Simulation summary

We ran r2SCAN on Ag2NaAsO4 (space group I-42m, No. 121) and found that its r2SCAN gap without the coupling is 0.99 eV.

We ran r2SCAN on AlTi4Ge6Si (space group I-4m2, No. 119) and found that its electrons per atom (filled shells, Ge 4p) is 2.8, its band centre from the Fermi level (filled shells, Ge 4p) is -3.88 eV, its electrons per atom (filled shells, Si 3p) is 2.7 and its band centre from the Fermi level (filled shells, Si 3p) is -4.07 eV.

When TiInMnTe3 (space group P21/m, No. 11) is calculated with r2SCAN+rVV10, the electron density of states mass is 2.6 m_e, the effective density of conduction states at 300 K is 1.1e+20 per cm³, the distance to the next conduction band of its spin is 0.00 eV, the hole mass is 0.56 m_e, the hole density of states mass is 1.3 m_e and the effective density of valence states at 300 K is 3.9e+19 per cm³.

When a nearest-neighbor C(B)–Al(B) pair in h-BN (space group P63/mmc, No. 194) is calculated with HSE06 (remark: shallow levels aren't counted), the highest stable charge is 1 e.

We ran r2SCAN on Ag6BaP2 (space group P4/mmm, No. 123) and found that its volume is 20.2 Å³ per atom.

When non-crystalline Ge23Sb18Se59 is calculated with r2SCAN+rVV10 (remark: a learned potential made the glass; this method failed its lab check; its conductivities tend to be low), the Allen-Feldman thermal conductivity at 300 K is 0.159 W/(m K) and the thermal diffusivity at 300 K is 0.118 mm²/s.

When Sn3PtY (space group I4mm, No. 107) is calculated with r2SCAN, the absorption of a small sphere in water (400 to 700 nm) is 11 μm²/μm³ and the absorption of a small sphere in water (700 to 1350 nm) is 3.4 μm²/μm³.

We ran r2SCAN on PtPd2Sc3 (space group P-3m1, No. 164) and found that its states at the Fermi level is 0.61 per eV per atom.

We ran r2SCAN on V4C3As (space group P63/mmc, No. 194) and found that its shear modulus is 162 GPa, its Young's modulus is 401 GPa, its Poisson ratio is 0.24, its density is 6.35 g/cm³, its hydrostatic bulk modulus is 257 GPa and its universal anisotropy index is 0.08.

When Nb3Ge2 (space group P4/mbm, No. 127) is calculated with r2SCAN, the width of hyperbolic range is 0.00 eV and the mean interband ε2 from 800 to 2500 nm is 42.

We ran HSE06 on C19H14IN (space group P-1, No. 2) and found that its calculated band gap is 3.02 eV.

When Ni3Na2O5 (space group P-1, No. 2) is calculated with r2SCAN+U, the energy above competing phases is 40 meV/atom.

When ordered YGa1.5Al1.5 (space group R-3m, No. 166) is calculated with r2SCAN, the nearest neighbours (Al–Al) is 2.68 Å, the nearest neighbours (Ga–Al) is 2.83 Å and the nearest neighbours (Y–Ga) is 2.99 Å.

We ran r2SCAN on Al2Ba2O5 (space group Imma, No. 74) and found that its electron effective mass is 0.50 electron masses.

When neutral Pd(Ta) in Zn2PdTa (space group P4/mmm, No. 123) (cell size N_atoms = 32) is calculated with HISS, the density of states within about 0.4 eV of the Fermi level is 0.348 states/eV per atom.

When Mo2BiAgO8 (space group I-4, No. 82) is calculated with r2SCAN, the mean on site force constant (Ag) is 53 N/m, the mean on site force constant (Bi) is 111 N/m, the mean on site force constant (Mo) is 855 N/m and the mean on site force constant (O) is 222 N/m.

When KCo(HCO2)3 (space group C2/c, No. 15) is calculated with r2SCAN+U shifted to the HSE06 gap, the onset of direct absorption at 1 per μm is 4.82 eV, the calculated onset above band gap is 0.15 eV, the onset of direct absorption at 10 per μm is 5.82 eV, the direct absorption at 589 nm is 0.00 per μm and the efficiency of an ideal solar cell 0.5 μm thick by direct absorption is 0.0 %.

When VSnRbCl6 (space group P312, No. 149) is calculated with r2SCAN + SOC, the spin magnetisation is 0.08 T.

We ran r2SCAN on Ti4GeBi2 (space group I4/mcm, No. 140) and found that its calculated band gap is 0.00 eV.

When TlIF (space group P21/c, No. 14) is calculated with r2SCAN+rVV10, the mean Bader charge (Tl) is 0.78 e, the mean Bader charge (I) is 0.00 e and the mean Bader charge (F) is -0.78 e.

We ran WC on NiFeP (space group P-62m, No. 189) and found that its formation energy is -0.54 eV per atom.

We ran r2SCAN on Y2Mg3Cu4 (space group C2/m) and found that its formation energy is -0.14 eV per atom.

When the interface of β-(AlxGa1−x)2O3 (x = 0.75) with β-AlGaO3 (substrate: β-AlGaO3(010)) is calculated with a dielectric-dependent hybrid + SOC, the electron barrier from the first layer into the second is -0.406 eV, the calculated first layer's gap is 6.927 eV and the calculated second layer's gap is 6.405 eV.

When needle-like HfSrSe3 (space group Pnma, No. 62) is calculated with r2SCAN+rVV10 shifted to the HSE06 gap, the refractive index at 589 nm (along a) is 3.06, the refractive index at 589 nm (along b) is 3.49 and the refractive index at 589 nm (along c) is 3.06.

We ran r2SCAN on Al4Ga3PdLa2 (space group P-4m2, No. 115) and found that its colour CIELAB (L*) is 82, its colour CIELAB (a*) is -1, its colour CIELAB (b*) is 4 and its colour CIELAB (C*) is 4.

We ran HSE06 + SOC on electrons in CuGaSeS (space group I212121) and found that its Seebeck coefficient at 300 K (doping 1e+18 per cm³) is -258 μV/K, its Seebeck coefficient at 300 K (doping 1e+19 per cm³) is -98 μV/K and its Seebeck coefficient at 300 K (doping 1e+20 per cm³) is -26 μV/K.

We ran r2SCAN on SrTi4(PO4)6 (space group R-3) and found that its strongest Raman line is 1000 cm-1, its strongest Raman line percent of area is 12, its strongest Raman line efficiency is 170 ×10⁻⁹ per cm per sr, its total Raman efficiency is 1400 ×10⁻⁹ per cm per sr and its mean electronic permittivity is 3.57.

We ran r2SCAN+rVV10 on F-43m GaAs(110) on I4mm BaSrTi2O6(100) [perovskite (110)] and found that its work of separation is 0.60 J/m², its shortest distance across is 1.96 Å and its interface dipole is 1.15 eV.

When Fe2CeBr8 (space group C2/m, No. 12) is calculated with r2SCAN+U+rVV10, the formation energy is -1.16 eV per atom.

We ran MPB, on r2SCAN with the gap of HSE06 on NbLi5O5 (space group C2/m, No. 12) and found that its shortest wavelength at which a waveguide's dispersion is anomalous is 702 nm.

When WLaSrBaO6 (space group P-1, No. 2) is calculated with r2SCAN+U, the electron effective mass is 1.20 electron masses.

When Au2PdSr6 (space group Pnnm, No. 58) is calculated with r2SCAN, the bulk modulus is 22 GPa.